Calculated properties

amorphous (SnO2)0.81(In2O3)0.19 by r2SCAN+rVV10 (remark: a learned potential made the glass; this method failed its lab check; its conductivities tend to be low) => κ_AF at 100 K 0.436 W/m·K, κ_AF at 150 K 0.581 W/m·K, κ_AF at 200 K 0.682 W/m·K, κ_AF at 250 K 0.754 W/m·K, κ_AF at 400 K 0.865 W/m·K, κ_AF at 500 K 0.898 W/m·K
amorphous Hf83Ta17 oxide by r2SCAN+rVV10 (remark: a learned potential made the glass; this method failed its lab check; its conductivities tend to be low) => κ_AF at 600 K 0.967 W/m·K
amorphous Ge20Sb14Se66 (at.%) by r2SCAN+rVV10 (remark: a learned potential made the glass; this method failed its lab check; its conductivities tend to be low) => κ_AF at 600 K 0.143 W/m·K
amorphous (Al2O3)0.379(CaO)0.359(SiO2)0.262 by r2SCAN+rVV10 (remark: a learned potential made the glass; this method failed its lab check; its conductivities tend to be low) => κ_AF at 100 K 0.503 W/m·K, κ_AF at 150 K 0.729 W/m·K, κ_AF at 200 K 0.887 W/m·K, κ_AF at 250 K 0.999 W/m·K, κ_AF at 400 K 1.18 W/m·K, κ_AF at 500 K 1.24 W/m·K
amorphous Si54H34N12 (ρ = 2.168 g/cm³) by r2SCAN+rVV10 (remark: a learned potential made the glass; this method failed its lab check; its conductivities tend to be low) => κ_AF at 100 K 0.344 W/m·K, κ_AF at 150 K 0.450 W/m·K, κ_AF at 200 K 0.516 W/m·K, κ_AF at 250 K 0.560 W/m·K, κ_AF at 400 K 0.627 W/m·K, κ_AF at 500 K 0.647 W/m·K
amorphous (SnO2)0.795(Ga2O3)0.205 by r2SCAN+rVV10 (remark: a learned potential made the glass; this method failed its lab check; its conductivities tend to be low) => κ_AF at 100 K 0.428 W/m·K, κ_AF at 150 K 0.576 W/m·K, κ_AF at 200 K 0.680 W/m·K, κ_AF at 250 K 0.754 W/m·K, κ_AF at 400 K 0.871 W/m·K, κ_AF at 500 K 0.908 W/m·K
amorphous Al0.56Si0.44O1.067N0.436 by r2SCAN+rVV10 (remark: a learned potential made the glass; this method failed its lab check; its conductivities tend to be low) => κ_AF at 600 K 1.57 W/m·K
amorphous (Al2O3)0.446(B2O3)0.207(SiO2)0.264(SrO)0.083 by r2SCAN+rVV10 (remark: a learned potential made the glass; this method failed its lab check; its conductivities tend to be low) => κ_AF at 100 K 0.420 W/m·K, κ_AF at 150 K 0.611 W/m·K, κ_AF at 200 K 0.751 W/m·K, κ_AF at 250 K 0.855 W/m·K, κ_AF at 400 K 1.03 W/m·K, κ_AF at 500 K 1.09 W/m·K
amorphous (SiO2)0.78(Na2O)0.165(P2O5)0.055 by r2SCAN+rVV10 (remark: a learned potential made the glass; this method failed its lab check; its conductivities tend to be low) => κ_AF at 600 K 0.910 W/m·K
amorphous (Ta2O5)0.37(PbO)0.342(ZrO2)0.288 by r2SCAN+rVV10 (remark: a learned potential made the glass; this method failed its lab check; its conductivities tend to be low) => κ_AF at 600 K 0.706 W/m·K
amorphous Ge26Si18Te19Se37 (at.%) by r2SCAN+rVV10 (remark: a learned potential made the glass; this method failed its lab check; its conductivities tend to be low) => κ_AF at 100 K 0.135 W/m·K, κ_AF at 150 K 0.143 W/m·K, κ_AF at 200 K 0.147 W/m·K, κ_AF at 250 K 0.149 W/m·K, κ_AF at 400 K 0.152 W/m·K, κ_AF at 500 K 0.153 W/m·K
amorphous Ge19Sb27Se54 (at.%) by r2SCAN+rVV10 (remark: a learned potential made the glass; this method failed its lab check; its conductivities tend to be low) => κ_AF at 600 K 0.164 W/m·K
amorphous Ge50Si14Te15Se21 (at.%) by r2SCAN+rVV10 (remark: a learned potential made the glass; this method failed its lab check; its conductivities tend to be low) => κ_AF at 100 K 0.180 W/m·K, κ_AF at 150 K 0.195 W/m·K, κ_AF at 200 K 0.201 W/m·K, κ_AF at 250 K 0.204 W/m·K, κ_AF at 400 K 0.208 W/m·K, κ_AF at 500 K 0.209 W/m·K
amorphous Si17Se83 by r2SCAN+rVV10 (remark: a learned potential made the glass; this method failed its lab check; its conductivities tend to be low) => κ_AF at 600 K 0.128 W/m·K
amorphous As17Sb13Te26Se44 (at.%) by r2SCAN+rVV10 (remark: a learned potential made the glass; this method failed its lab check; its conductivities tend to be low) => κ_AF at 600 K 0.150 W/m·K
amorphous Ge7Se93 (at.%) by r2SCAN+rVV10 (remark: a learned potential made the glass; this method failed its lab check; its conductivities tend to be low) => κ_AF at 100 K 0.123 W/m·K, κ_AF at 150 K 0.128 W/m·K, κ_AF at 200 K 0.131 W/m·K, κ_AF at 250 K 0.132 W/m·K, κ_AF at 400 K 0.134 W/m·K, κ_AF at 500 K 0.134 W/m·K
amorphous Ge38As23Te39 by r2SCAN+rVV10 (remark: a learned potential made the glass; this method failed its lab check; its conductivities tend to be low) => κ_AF at 600 K 0.165 W/m·K